Calculated properties

According to r2SCAN, Hf in P6/mmm has a ρλ product along the least favorable axis of 18.5 ×10⁻¹⁶ Ω m².